DFT results

1. CuAsTeO6 (P-31c): r2SCAN heat capacity at 50 K and constant volume 32.4 J/(mol K), heat capacity at 100 K and constant volume 66.6 J/(mol K), heat capacity at 200 K and constant volume 129.6 J/(mol K), heat capacity at 298 K and constant volume 167.4 J/(mol K), heat capacity at 600 K and constant volume 207.0 J/(mol K), heat capacity at 1000 K and constant volume 217.8 J/(mol K)
2. ZnMnSi2O6 (C2/c): r2SCAN+U heat capacity at 50 K and constant volume 24 J/(mol K), heat capacity at 100 K and constant volume 67 J/(mol K), heat capacity at 200 K and constant volume 130 J/(mol K), heat capacity at 298 K and constant volume 168 J/(mol K), heat capacity at 600 K and constant volume 219 J/(mol K), heat capacity at 1000 K and constant volume 237 J/(mol K)
3. Ba2FeScO5 (P2_1/m): r2SCAN+U heat capacity at 50 K and constant volume 42.3 J/(mol K), heat capacity at 100 K and constant volume 98.1 J/(mol K), heat capacity at 200 K and constant volume 159.3 J/(mol K), heat capacity at 298 K and constant volume 186.3 J/(mol K), heat capacity at 600 K and constant volume 213.3 J/(mol K), heat capacity at 1000 K and constant volume 220.5 J/(mol K)
4. ZnMnGa4Se8 (C2): r2SCAN+rVV10 heat capacity at 50 K and constant volume 115 J/(mol K), heat capacity at 100 K and constant volume 225 J/(mol K), heat capacity at 200 K and constant volume 307 J/(mol K), heat capacity at 298 K and constant volume 329 J/(mol K), heat capacity at 600 K and constant volume 344 J/(mol K), heat capacity at 1000 K and constant volume 347 J/(mol K)
5. C6H6AgClO4 (Cmcm): r2SCAN+rVV10 heat capacity at 50 K and constant volume 68 J/(mol K), heat capacity at 100 K and constant volume 104 J/(mol K), heat capacity at 200 K and constant volume 149 J/(mol K), heat capacity at 298 K and constant volume 196 J/(mol K), heat capacity at 600 K and constant volume 302 J/(mol K), heat capacity at 1000 K and constant volume 367 J/(mol K)
6. Sr3AlSb3 (Cmce): r2SCAN+rVV10 heat capacity at 50 K and constant volume 84.0 J/(mol K), heat capacity at 100 K and constant volume 133.7 J/(mol K), heat capacity at 200 K and constant volume 161.0 J/(mol K), heat capacity at 298 K and constant volume 168.0 J/(mol K), heat capacity at 600 K and constant volume 172.9 J/(mol K), heat capacity at 1000 K and constant volume 174.3 J/(mol K)
7. MgMn(CO3)2 (R-3): r2SCAN+U heat capacity at 50 K and constant volume 15 J/(mol K), heat capacity at 100 K and constant volume 61 J/(mol K), heat capacity at 200 K and constant volume 120 J/(mol K), heat capacity at 298 K and constant volume 153 J/(mol K), heat capacity at 600 K and constant volume 205 J/(mol K), heat capacity at 1000 K and constant volume 230 J/(mol K)
8. Bi2MgHfO6 (R3): r2SCAN heat capacity at 50 K and constant volume 46 J/(mol K), heat capacity at 100 K and constant volume 96 J/(mol K), heat capacity at 200 K and constant volume 169 J/(mol K), heat capacity at 298 K and constant volume 204 J/(mol K), heat capacity at 600 K and constant volume 236 J/(mol K), heat capacity at 1000 K and constant volume 244 J/(mol K)